At the PBEsol+D3(BJ) level, the (110) surface of KCuH2 in C2/m (4.2 Å film) (remark: doubtful: it includes the strain energy of another functional's geometry) shows a surface energy of 0.64 J/m2.
At the r2SCAN level, the (101) face of Mn₃Al₅ in No. 139 (terminated by a half-occupied layer of Mn over Al) shows a surface energy of 1.73 J/m2.
According to r2SCAN, the (210) face of type-I clathrate Ba₄Si₂₃ has a surface energy of 0.52 J/m2.
At the LDA level, the (110) face of CrAs₂ in No. 12 (film thickness 8.8 Å) (remark: doubtful: it includes the strain energy of another functional's geometry) shows a surface energy of 1.36 J/m2.
At the r2SCAN level, the (101) face of Ti₂FeCo₃GaGe in No. 129 shows a surface energy of 2.46 J/m2.
According to r2SCAN+SOC, the (010) face of TaNb₂Mo₃ in No. 38 (film thickness 6.4 Å) (remark: doubtful: it includes the strain energy of another functional's geometry) has a surface energy of 3.31 J/m2.
At the HSE06 level, the (110) face of TaRuCoZn in No. 216 (film thickness 12.7 Å) (remark: doubtful: it includes the strain energy of another functional's geometry) shows a surface energy of 2.92 J/m2.
According to r2SCAN, the (102) face of Ta₄ZnB in No. 125 has a surface energy of 3.01 J/m2.
According to r2SCAN+rVV10, the (10-10) face of wurtzite InP has a surface energy of 0.75 J/m2. In the lab, InP (F-43m) shows a surface energy of 0.86 J/m² (single crystal, (110) face, indentation bend fracture).
According to r2SCAN+U, the (01-11) surface of Fe2ScF9 in P-3m1 (ending in half a plane of F over Fe2ScF6) has a surface energy of 0.70 J/m2.
At the r2SCAN+rVV10 level, the (10-11) face of ZrNbMn₄ in No. 160 shows a surface energy of 2.22 J/m2.
At the HSE06 level, the (100) surface of CaMnRuGe2 in I-4m2 (6.0 Å film) (remark: doubtful: it includes the strain energy of another functional's geometry) shows a surface energy of 1.43 J/m2.
At the r2SCAN+rVV10 level, the (211) face of Al₇Sb₉ in No. 216 shows a surface energy of 0.70 J/m2.
According to r2SCAN+rVV10, the (021) face of Ca₂HgAs₂ in No. 36 (remark: perhaps lowered by a distortion) has a surface energy of 0.87 J/m2.
At the r2SCAN level, the (110) surface of BiGaO3 in Pnma shows a surface energy of 0.84 J/m2.
At the r2SCAN+rVV10 level, the (301) face of La₃In₄Ge in No. 140 shows a surface energy of 1.08 J/m2.
According to PET-OMat-S (machine-learned potential), the (10-10) face of Sc₈Te in No. 189 (film thickness 14.5 Å) has a surface energy of 1.19 J/m2.
At the r2SCAN level, the (110) surface of TiNbVIr in F-43m (6.5 Å film) shows a surface energy of 2.61 J/m2.
According to HSE12, the (110) face of RhInBi in No. 216 (film thickness 20.5 Å) (remark: doubtful: it includes the strain energy of another functional's geometry) has a surface energy of 0.82 J/m2.
At the r2SCAN level, the (112) face of CdAsP in No. 24 shows a surface energy of 0.56 J/m2.
At the r2SCAN level, the (121) surface of La4Ga6O15 in Ima2 (remark: may be polar) shows a surface energy of 1.24 J/m2.
At the r2SCAN level, the (100) face of ScRu₄Sn₃ in No. 139 (film thickness 9.0 Å) shows a surface energy of 1.65 J/m2.
At the r2SCAN+rVV10 level, the (31-1) face of Ba₂Cu₂HfSe₅ in No. 12 (terminated by Cu over Ba) shows a surface energy of 0.46 J/m2.
At the r2SCAN level, the (201) face of MgHf₃N₄ in No. 12 shows a surface energy of 1.71 J/m2.
According to r2SCAN, the (102) surface of Mn5B3 in I4/mcm has a surface energy of 2.36 J/m2.
At the r2SCAN level, the (101) surface of Nd2CuInS5 in Pnma (another cut) shows a surface energy of 0.73 J/m2.
At the r2SCAN level, the (31-1) surface of AgMg2InSe4 in Cm shows a surface energy of 0.45 J/m2.
At the r2SCAN+rVV10 level, the (101) surface of BaHfTe3 in Pnma (ending in half a plane of Te over Ba) shows a surface energy of 0.47 J/m2.
At the r2SCAN+rVV10 level, the (001) face of TiSeBr in No. 11 shows a surface energy of 0.15 J/m2.
At the r2SCAN level, the (001) face of La₃Mg₂Ag₃In in No. 38 shows a surface energy of 0.89 J/m2.
According to r2SCAN, the (110) face of A15 Cr₃Ir has a surface energy of 2.44 J/m2.
According to PET-OMat-S (machine-learned potential), the (100) surface of NbRu5 in Cmmm (5.7 Å film) has a surface energy of 2.89 J/m2.